1. ZrMgN2 (I4_1/amd, no. 141): GW (G0W0@r2SCAN) theoretical least direct gap 1.66 eV, quasiparticle weight at valence top 0.76, quasiparticle weight at conduction bottom 0.81, theoretical band gap with spin-orbit coupling 1.64 eV, theoretical least direct gap with spin-orbit coupling 1.64 eV
2. NbLi3O8 (I-42m, no. 121): HSE06 hybrid DFT bulk modulus 54 GPa
3. Ge3Sb4O12 (I-43d), (321) surface: r2SCAN meta-GGA (remark: may be polar) surface energy 0.9 J/m²
4. CeBaK2Br8 (Pmmm, no. 47): r2SCAN+rVV10 electron mass (along a) 6.1 m_e